[evGW@r2SCAN] rhombohedral BaMg2Sb2O8 [R-3]: calculated E_gap = 5.36 eV
[r²SCAN] rhombohedral Sc6OsO12 [R-3]: mh* (ab plane) = 33 m_e, hole mass parallel to the c-axis = 34 m_e
[r²SCAN] monoclinic BaRhIn [P21/c]: elastic tensor component C11 = 51.2 GPa, elastic tensor component C12 = 22.7 GPa, elastic tensor component C13 = 18.4 GPa, elastic tensor component C22 = 46.9 GPa, elastic tensor component C23 = 32.6 GPa, elastic tensor component C33 = 53.8 GPa
[r²SCAN] Y2Mg3Pt4 [P21/c]: E_form = -1.03 eV per atom